HSE06 run on CdCsGdTe₃ (Cmcm) finished: computed direct band gap = 2.31 eV, computed fundamental gap including spin–orbit effects = 1.88 eV